Calculations on ordered GaTe0.5Se0.5 [P-3m1] with PET-OMAD-S+D3(BJ) (machine-learned potential) yield a cell volume of 203.0 Å³ and a number of atoms in the cell of 8.
With r2SCAN, we obtain for ReIr2 [Pnma] a cell volume of 171.1 Å³ and a number of atoms in the cell of 12.
Calculations on Ba2Sr3P3H [C2/m] with r2SCAN yield a cell volume (36 atoms) of 1045 Å³.
With r2SCAN+rVV10, we obtain for Bi24OsTe23Se24 [Cm] a cell volume (Z = 2) of 4582 Å³.
Calculations on Ti2GeSi3 [C2221] with PBEsol yield a cell volume of 341.2 Å³, a number of formula units Z of 4 and a volume per atom of 14.22 Å³.
Calculations on Pb2Sn2Te3S [P4/mmm] with SevenNet-0 (machine-learned potential) yield a cell volume of 260.1 Å³ and a number of formula units Z of 1.
Calculations on PbBi2ZrO6 [R3] with HSE06 yield a cell volume (hexagonal axes) of 481.8 Å³ and a number of formula units Z of 3.
With EAM (force field), we obtain for PtAu3Al8 [Pm-3m] a cell volume (Z = 1) of 232.4 Å³ and a volume per atom of 19.37 Å³.
Calculations on Zr3NbGa2C2 [P-6m2] with MACE-MPA-0 (machine-learned potential) yield a cell volume of 262.9 Å³ and a number of formula units Z of 2.
With PBEsol, we obtain for Nb2Pt3 [Fmmm] a cell volume (Z = 4) of 313.4 Å³ and a volume per atom of 15.67 Å³.
Calculations on Hf5Ru4Ni [P4/mmm] with PBEsol yield a cell volume of 163.3 Å³ and a number of formula units Z of 1.
With PET-MAD-S 1.6 (machine-learned potential), we obtain for white tin (Sn) a cell volume of 110.4 Å³, a number of atoms in the cell of 4 and a volume per atom of 27.59 Å³.
With r2SCAN, we obtain for Mo2C [P-3m1] a cell volume (Z = 1) of 37.47 Å³.
Calculations on Ba2Au3Al4Ge [P-4m2] with r2SCAN yield a cell volume of 226.1 Å³ and a number of formula units Z of 1.
Calculations on Cd3Zn3S5Se [Pmm2] with PET-MAD-S 1.6 (machine-learned potential) yield a cell volume of 224.2 Å³, a number of atoms in the cell of 12 and a volume per atom of 18.69 Å³.
With r2SCAN, we obtain for Cs2KTlF6 [Fm-3m] a cell volume of 829.2 Å³, a number of atoms in the cell of 40 and a volume per atom of 20.73 Å³.